When MnNb$_3$S$_6$ (P6$_3$22) is calculated with PBEsol, the ħω_p (majority spin) is 1.3 eV, the Fermi-level DOS of majority-spin electrons is 0.34 per eV per atom, the e–ph coupling parameter λ$_{maj}$ of majority-spin electrons is 0.56, the spin-resolved λ$_{tr}$ for the majority channel is 0.61, the minority-spin plasma energy is 0.70 eV and the minority-spin DOS at E$_F$ is 0.025 per eV per atom.
When Sc$_8$N$_5$ (R-3m) is calculated with r2SCAN, the ω$_p$ (E ∥ a) is 3.7 eV and the ω$_p$ (E ∥ c) is 1.2 eV.
When Sc$_3$PtZn$_2$ (P-3m1) is calculated with PBEsol with spin–orbit coupling, the ω$_p$ is 3.6 eV, the rms electron speed at E$_F$ is 0.34 ×10⁶ m/s, the N(E$_F$) for both spins is 0.77 per eV per atom, the electron–phonon coupling constant λ is 0.56, the transport EPC parameter is 0.63 and the median phonon energy weighted by α_tr²F(ω)/ω is 8.4 meV.